Computed values

formula; symmetry; system; theory; remark; result
MnNi4Pt5; Pmmm; -; r2SCAN + SOC; -; spin contribution to the magnetization 0.06 T
AsSY₂; R3̄m, No. 166; -; r2SCAN meta-GGA; -; "r2SCAN resistivity of a square wire of width 8 nm at 300 K, including any spin-orbit correction 38.5 micro-ohm cm; τ_Drude(300 K) 11.1 fs; electrical resistivity due to phonon scattering at 77 K in the Ziman approximation, using r2SCAN with any correction for spin-orbit interaction 2.47 micro-ohm cm; intraband plasma energy at the r2SCAN level 5.00 eV; r2SCAN phonon-limited temperature coefficient of resistivity α at 300 K with any correction for spin-orbit coupling 0.368 % per K; resistivity anisotropy ρ_max/ρ_min (r2SCAN, with any spin-orbit correction) 1.16"
AmRbS₄; P4/nbm, No. 125; -; r2SCAN+rVV10; -; "average Bader volume per Rb atom 27.7 Å³; average Bader volume per Am atom 19.4 Å³; average Bader volume per S atom 25.0 Å³"
Ba₈InSn₂; Immm, No. 71; -; r2SCAN meta-GGA; -; "size of the spin moment per barium atom with spin-orbit interaction included 0.12 μ_B; total spin magnetic moment with spin-orbit coupling 2.55 μB per formula unit"
YCo6Si4; P-6m2; -; r2SCAN meta-GGA; -; resistivity–mean free path product along the worst axis 27.3 ×10⁻¹⁶ Ω m²
B₂CoFe; Pmn2₁, No. 31; -; r2SCAN meta-GGA; -; "mean Bader charge on iron atoms 0.54 e; mean Bader charge on cobalt atoms 0.25 e; mean Bader charge on boron atoms -0.39 e"
GaS₈Ti₅; C2/m, No. 12; -; r2SCAN meta-GGA; -; magnetic moment 0.00 μB/atom
Sr2LaAg3; Cmmm; -; r2SCAN meta-GGA; -; "reflectivity for light of wavelength 450 nm 45 %; reflectivity for light of wavelength 550 nm 40 %; reflectivity for light of wavelength 633 nm 49 %; reflectivity for light of wavelength 650 nm 49 %"
P63mc GaN(11-20) on Cmc21 Ca3Ti2O7(100), fit 2; -; -; r2SCAN+rVV10; -; "separation work 2.48 J/m2; minimum atom–atom distance between film and substrate 2.00 Å; interfacial dipole energy 3.51 eV"
HgSnSe; P3m1; (01-12) surface, ending in Hg over Se and, on the other side, ending in Sn over Se; r2SCAN+rVV10; -; "mean surface energy γ 0.36 J/m2; isotropic part of the mean tensile surface stress 0.4 N/m"
LiNbO3-type LiO₃U; -; -; HSE06 hybrid DFT; -; calculated VBM–CBM gap 3.72 eV
GePbSe₂Sn₂Te₂; Pm, No. 6; +1.6% biaxial strain parallel to (001), zero out-of-plane strain; r2SCAN+rVV10; without LO-TO splitting; top zone-centre optical mode 193 1/cm
Ag₂Al₆Ga; Immm, No. 71; -; r2SCAN meta-GGA; -; "mean Bader charge on silver atoms -0.85 e; mean Bader charge on gallium atoms -0.45 e; mean Bader charge on aluminum atoms 0.36 e"
Zr3Fe8Ga; P3m1; -; r2SCAN meta-GGA; -; "shear elastic modulus 69.5 GPa; Young modulus 178 GPa; Poisson's ratio 0.28; density ρ 7.60 g/cm3; bulk modulus of elasticity 137 GPa; AU 0.22"
Cl₈CuFe₂; C2/m, No. 12; -; r2SCAN+U+rVV10; -; electron effective mass m* 24.00 m_0
Ca₂EuZn₂; Cmmm, No. 65; -; MACE-MPA-0 (machine-learned potential); without LO-TO splitting; top zone-centre optical mode 165 1/cm